1. Mg3N2 (P63/mmc): SCAN conventional cell volume (10 atoms) 124.0 Å³, volume per atom 12.40 Å³